Crystal; Symmetry; Functional; Result
TaNb₃Co₄Ge₄; P4̄3m, no. 215; r²SCAN; "volume of the unit cell (12 atoms) 182.2 Å³; volume per atom 15.18 Å³"
Co₃Ni₃N₂; P321, no. 150; PBEsol; "volume of the unit cell 74.48 Å³; number of formula units Z 1"
Rb₃K₃TeS₂Se₃; R3, no. 146; r²SCAN; "volume of the unit cell (hexagonal axes) 1341 Å³; number of atoms in the cell 36"
TaReS3Se; P3m1; LDA; "volume of the unit cell 109.6 Å³; number of formula units Z 1"
Rb₂CuFeO₄; I4̄, no. 82; PBE; volume of the unit cell (16 atoms) 270.1 Å³
PdSb₂O₆; P4₂/mnm, no. 136; r²SCAN; "volume of the unit cell 215.1 Å³; number of formula units Z 2; volume per atom 11.95 Å³"
Ni2Al3; I4/mmm; PET-OMat-S (machine-learned potential); volume of the unit cell (10 atoms) 127.7 Å³
Ti₅V₂; R3̄m, no. 166; PET-OMat-S (machine-learned potential); volume of the unit cell (hexagonal axes, Z = 3) 341.1 Å³
CaWSe2O2; I41; optB88-vdW; "volume of the unit cell 484.5 Å³; number of formula units Z 4"
Sc₃Pd₃Al₂; P6₃/mcm, no. 193; r²SCAN; "volume of the unit cell 281.6 Å³; number of atoms in the cell 16"
Mn₃SiO₈; P3̄m1, no. 164; r²SCAN; "volume of the unit cell 105.2 Å³; number of atoms in the cell 12"
Pt₄Se₃S; I4̄2m, no. 121; PET-OMAD-S (machine-learned potential); "volume of the unit cell 328.2 Å³; number of formula units Z 2"